First-principles data

r2SCAN meta-GGA run on Mg8Sc (I4/mmm) finished: ħω_p = 4.73 eV, rms band velocity at the Fermi level = 6.32 ×10⁵ m/s, interconnect figure of merit ρλ = 15.3 ×10⁻¹⁶ Ω m², minimum plasma energy ħω_p = 4.52 eV, ħω_p (max) = 5.12 eV, product of resistivity and electron mean free path along the most favourable axis = 12.7 ×10⁻¹⁶ Ω m²
PET-OMat-S (machine-learned potential) run on Hg2Sn2Sr (P21/m) finished: VRH shear modulus G = 8.93 GPa, Hill-averaged Young's modulus = 24.88 GPa, Hill-averaged Poisson ratio = 0.392, aggregate compressional wave velocity V_P = 2.490 km/s, transverse acoustic velocity v_T in polycrystalline form = 1.048 km/s, elastic Debye temperature θ_D = 114.0 K
r2SCAN meta-GGA run on AgSbV (P4/nmm) finished: Fermi-level DOS including spin-orbit effects = 0.45 per eV per atom
r2SCAN meta-GGA run on NZnZr2 (Cmcm) finished: mean Bader basin volume V_Bader of Zr = 14.9 Å^3, mean Bader basin volume V_Bader of Zn = 20.4 Å^3, mean Bader basin volume V_Bader of N = 12.2 Å^3
r2SCAN+rVV10 run on Br6Cs3Mg (Cmc21) finished: atomic volume = 44 A^3/atom
r2SCAN meta-GGA run on CaCuS2TeY (Cmcm) finished: per-atom electron population of the occupied Y(4d) states = 1.9, per-atom electron population of the occupied Cu(3d) states = 9.8, mean energy of the filled copper 3d states measured from the valence band edge = -2.62 eV, per-atom electron population of the occupied Te(5s) states = 1.8, mean energy of the filled tellurium 5s states measured from the valence band edge = -11.41 eV, per-atom electron population of the occupied Te(5p) states = 4.9
r2SCAN meta-GGA run on ordered ScIn0.8Al0.2 (P4/mmm) (remark: metallic, and in good metals electrons carry most of the heat) finished: K/G = 1.67, compressional wave velocity = 4.94 km/s, transverse sound velocity = 2.85 km/s, average speed of sound = 3.16 km/s, Debye temp. = 338 K, lower limit of lattice thermal conductivity = 0.76 W/m-K
r2SCAN meta-GGA run on Ag2CrTi2S6 (C2/m) finished: V_zz(Ti) = 2.21 ×10²¹ V/m², η_Q(Ti) = 0.65, magnitude of the Ti quadrupole coupling constant = 13.2 MHz, highest pure quadrupole resonance frequency of titanium = 2.70 MHz
r2SCAN meta-GGA run on V9Se8 (P1) finished: magnetic moment per atom = 0.0 μB per atom
r2SCAN meta-GGA run on NbSi6V2 (C222) finished: volumetric mass density = 5.059 g/cm^3, average nearest-neighbor distance ⟨d_NN⟩ = 2.490 Å, unit-cell parameter a = 4.658 Å, lattice constant b = 7.992 Å, c = 6.407 Å, Si-site bond distance averaged over the first neighbor shell = 2.724 Å
r2SCAN meta-GGA run on CuGa (Pnma) finished: V_zz(Cu) = -2.04 ×10²¹ V/m², η_Q(Cu) = 0.80, magnitude of the Cu quadrupole coupling constant = 10.9 MHz, highest pure quadrupole resonance frequency of copper = 5.98 MHz, V_zz(Ga) = -5.65 ×10²¹ V/m², η_Q(Ga) = 0.26
r2SCAN meta-GGA run on V3Ru (Immm) finished: lowest ω_opt(Γ) (< 0 if imaginary) = 194.5 cm-1
r2SCAN meta-GGA run on Ca4PdGe3 (Pmm2) finished: volume-normalised absorption cross-section of a small spherical particle in water over 400–700 nm = 17 μm²/μm³, volume-normalised absorption cross-section of a small spherical particle in water over 700–1350 nm = 7.4 μm²/μm³
mBEEF run on BaGa2Ge2 (I4/mmm) finished: mean density of states in a window of roughly ±0.2 eV centred on E_F = 0.375 states/eV per atom
r2SCAN with HSE06 band edges run on ordered In0.75Al0.25N (Cm), Fe_In, site 2a at 0 0 0, in equilibrium with the phases into which the crystal would decompose finished: formation energy E_f of the defect with charge +1 for a Fermi level at the top of the valence band = -0.26 eV, formation energy E_f of the defect with charge 0 for a Fermi level at the top of the valence band = 0.39 eV
r2SCAN+U run on B2MnO6Sr2 (C2/m) finished: C44 = 24.8 GPa, C55 = 40.9 GPa, C66 = 65.7 GPa, C15 = 12.3 GPa, C25 = -1.8 GPa, C35 = -0.3 GPa